First-principles data

smithsonite (ZnCO3) (space group R-3c) | SCAN | elastic constant C33: 173 GPa | elastic constant C44: 46.8 GPa | elastic constant C66: 74.4 GPa